DFT results

Compound & Symmetry & Functional & k (film, λ = 193 nm) & Real part of the film's complex refractive index at 193 nm \\
\hline
Ni$_{4}$Nb$_{2}$O$_{9}$ & P3c1 & r2SCAN+U with the gap of HSE06, with independent particles & 1.12 & 2.27 \\